First-principles data

SrCuAl2Si (space group I4mm); r²SCAN; quadrupole coupling size (Cu): 8.50 MHz; highest NQR line (Cu): 4.25 MHz; field gradient Vzz (Al): 1.75 ×10²¹ V/m²; field gradient's asymmetry (Al): 0.77; quadrupole coupling size (Al): 6.20 MHz; highest NQR line (Al): 1.70 MHz
VCoSi in contact with β-Ga2O3(100); r²SCAN; interface energy: 0.92 J/m²
T′-Pr2CuO4 (space group I4/mmm), at T = 600 K; r²SCAN; lattice thermal conductivity: 3.7 W/(m K); isotopically pure lattice thermal conductivity: 3.7 W/(m K); lattice thermal conductivity in 100 nm grains: 3.1 W/(m K); lattice thermal diffusivity: 1.3 mm²/s; isochoric heat capacity: 2.82 MJ/(m³ K); heat capacity weighted anharmonic linewidth percent of frequency: 6.1
Rb5O2Cl (space group I4/mcm); HSE; calculated band gap: 2.39 eV